Calculated properties

With PBEsol, we obtain for Au2AlBSe4 [I-4] a unit cell volume (16 atoms) of 338.0 Å³. With MACE-MPA-0+D3(BJ) (machine-learned potential), we obtain for sulfuryl chloride (SO2Cl2) [Fdd2] (remark: doubtful: it relaxed to a cell whose proportions differ from the given one's by over 8%) a unit cell volume of 909.2 Å³ and a number of formula units Z of 8. With r²SCAN+rVV10, we obtain for barium tin tantalum oxide (Ba3SnTa2O9) [P63/m] a unit cell volume (30 atoms) of 483.9 Å³ and a volume per atom of 16.13 Å³. With HSE06, we obtain for Ca6Pd2SbAu3 [Immm] a unit cell volume (24 atoms) of 584.9 Å³. Calculations on strontium tungsten oxide (SrW4O12) [Im-3m] with r²SCAN+U yield a unit cell volume of 454.9 Å³, a number of atoms in the cell of 34 and a volume per atom of 13.38 Å³. With r²SCAN+rVV10, we obtain for vanadium technetium iodide (VTcI6) [Pmn21] a unit cell volume of 560.0 Å³ and a number of atoms in the cell of 16. Calculations on potassium copper selenide (K2Cu3Se3) [Cmcm] with r²SCAN+rVV10 yield a unit cell volume (Z = 4) of 845.1 Å³. Calculations on calcium chromium oxide (Ca2Cr5O10) [C2/m] with r²SCAN+U yield a unit cell volume of 404.3 Å³ and a number of atoms in the cell of 34.